Compound & Space group & Theory & Absorption of a small sphere in water (400 to 700 nm) [μm²/μm³] & Absorption of a small sphere in water (700 to 1350 nm) [μm²/μm³] \\
\hline
NbPd9Au2 & P4/mmm & r2SCAN & 13 & 3.4 \\